DFT results

| crystal | space group | functional | 5d orbital population per La atom (occupied states) | 4f orbital population per La atom (occupied states) | centre of gravity of the occupied La 4f states with respect to the Fermi energy [eV] | 3d orbital population per Mn atom (occupied states) | centre of gravity of the occupied Mn 3d states with respect to the Fermi energy [eV] | 4p orbital population per Se atom (occupied states) |
|---|---|---|---|---|---|---|---|---|
| LaMn4Se8 | R-3m | r2SCAN+rVV10 | 1.7 | 0.2 | -1.86 | 5.3 | -3.54 | 4.6 |